DFT results

According to r2SCAN+rVV10, HfNCl [R-3m] (at 600 K) has a frequency at which the normalised accumulated lattice thermal conductivity for 100 nm crystallites reaches 50% of 94 cm^-1 and a frequency at which the normalised accumulated lattice thermal conductivity for 100 nm crystallites reaches 90% of 203 cm^-1. At the PET-MAD-S 1.6 (machine-learned potential) level, Nb2PtAl3 [P6_3/mmc] shows a bulk modulus K of 167 GPa. At the DFT (r2SCAN) level, double perovskite Sr2GdSbO6 (at 300 K) shows a phononic part of the thermal conductivity of 3.1 W/m-K, an isotope-pure lattice thermal conductivity (LTC) of 3.1 W/m-K, a lattice thermal conductivity at a crystallite size of 100 nm of 2.3 W/m-K, a thermal diffusivity α (lattice only) of 1.3 mm²/s, a constant-volume heat capacity of 2.36 MJ/(m³ K) and an anharmonic phonon linewidth as a percentage of phonon frequency (weighted by heat capacity) of 2.7. At the hybrid DFT (HSE06) level, H at an interstitial site (H_i) in CuScHfS4 [Imma] shows an ε(+1/0) − E_v of 0.90 eV and an E_c − ε(+1/0) of 0.00 eV. At the r2SCAN+rVV10 level, TiCo2Cu [P4/mmm] (remark: doubtful) shows a mean density of states in a window of roughly ±0.4 eV centred on E_F of 0.470 states/eV per atom, a spin polarisation in the vicinity of the Fermi level of -63.65 % and a largest atomic spin magnetic moment of 0.871 Bohr magnetons. At the DFT (r2SCAN) level, HfZrMnRu [P4mm] shows a volume per atom of 17.5 Å³/atom. According to DFT (r2SCAN), Y8Cu2S [C2/m] has a maximum spin moment within an atomic sphere of 0.18 Bohr magnetons. At the hybrid DFT (HSE06) level, a random alloy of V1.5Ga0.5O3 [C2/c] shows a calculated energy band gap of 2.35 eV.